Formula, Symmetry, Case, Functional, ⟨δ⟩ relative to Ru metal [mm/s]
Ti2Ru3Si, Cmmm, 99Ru Mössbauer spectrum, r2SCAN meta-GGA, -0.19
Fe4Ru8Ga3Ge, R-3m, 99Ru Mössbauer spectrum, r2SCAN meta-GGA, -0.42
MoRu5Ga4, P4/mmm, 99Ru Mössbauer spectrum, r2SCAN meta-GGA, -0.46